Ti3VC2As2 [P3m1] by r2SCAN meta-GGA -> ε′(633 nm) 0.47, imaginary relative permittivity (2nk) at 633 nm 18
Mn4FeGe3 [P-31m], (0001) slab, a different cut by r2SCAN meta-GGA -> surface energy 1.3 J/m2
SrCaCuSe3 [Cmcm] by r2SCAN+rVV10 -> CIE L* 39, CIELAB red-green coordinate a* -6, CIELAB b* -13, chroma C* 14
LaRhCu [Pnma] by revTPSS -> volume per atom 19 Å^3/atom